At the PBEsol level, C1 Mo3 N1 Ta1 (Cm) shows a cell volume of 148.1 Å³, a number of formula units Z of 2 and a volume per atom of 12.34 Å³. According to r2SCAN, As2 Ba1 Be1 Sr1 (Cm) has a cell volume (Z = 4) of 576.2 Å³. At the PBEsol level, Fe3 Sn1 (P6_3/mmc) shows a cell volume of 105.5 Å³ and a number of atoms in the cell of 8. According to r2SCAN, Ba1 C2 Co1 O6 (R-3m) has a cell volume (hexagonal axes, 30 atoms) of 366.6 Å³ and a volume per atom of 12.22 Å³. According to revPBE+D3, hexagonal titanium diboride has a cell volume of 24.42 Å³ and a number of atoms in the cell of 3. According to PET-OMAD-S (machine-learned potential), Cd2 Hg1 S3 (P3m1) has a cell volume (6 atoms) of 149.6 Å³. According to PBEsol, As1 K1 Zn1 (P4/nmm) has a cell volume of 140.8 Å³ and a number of atoms in the cell of 6. According to GFN1-xTB (tight binding), Al7N2P4As (R3m) has a cell volume (hexagonal axes, 42 atoms) of 798.5 Å³. According to r2SCAN+rVV10, Mg1 Pb4 Se5 (I4/m) has a cell volume of 547.8 Å³ and a number of formula units Z of 2. According to PBEsol, Ba1 Pt1 Sn2 (R-3m) has a cell volume (hexagonal axes, Z = 3) of 329.7 Å³. According to PET-OMat-S (machine-learned potential), Au1 La6 Pt2 (P-31m) has a cell volume of 320.3 Å³ and a number of atoms in the cell of 9. At the r2SCAN level, Pd5 Si1 Y1 (P4/mmm) shows a cell volume (Z = 1) of 114.2 Å³. At the r2SCAN+D3(BJ) level, LiNbO3-type magnesium titanate shows a cell volume (hexagonal axes, Z = 6) of 302.3 Å³. At the PET-MAD-S 1.6 (machine-learned potential) level, Ag2 B2 Hg4 S5 Se3 (P1) shows a cell volume of 352.6 Å³ and a number of formula units Z of 1. At the r2SCAN+rVV10 level, Cl4 Ga1 Te3 (P1) shows a cell volume (16 atoms) of 516.0 Å³. According to HSE06+D3(BJ), Cu1 H4 N1 S4 W1 (I-4) has a cell volume (22 atoms) of 330.3 Å³. According to PBE+D3(BJ), 1T-Nb2CS2 has a cell volume of 77.01 Å³ and a number of formula units Z of 1. According to rev-vdW-DF2, Cl2 Pt1 S1 (P-1) has a cell volume of 180.0 Å³ and a number of formula units Z of 2. According to LDA, CdCu2SiSe4 (I-42m) has a cell volume of 340.5 Å³, a number of atoms in the cell of 16 and a volume per atom of 21.28 Å³. According to r2SCAN, N1 S2 Ti6 (C2/m) has a cell volume (Z = 2) of 244.3 Å³ and a volume per atom of 13.57 Å³. At the OFR2 level, Sr4SeS5 (Cm) shows a cell volume of 508.9 Å³ and a number of formula units Z of 2. According to PBE, Ho1 Ni1 Sb1 (F-43m) has a cell volume of 254.0 Å³ and a number of atoms in the cell of 12. According to r2SCAN0, tetragonal terbium phosphate has a cell volume of 286.1 Å³ and a number of formula units Z of 4. According to r2SCAN+rVV10, Br3 Li1 Ra1 (I4/mcm) has a cell volume of 570.4 Å³ and a number of atoms in the cell of 20.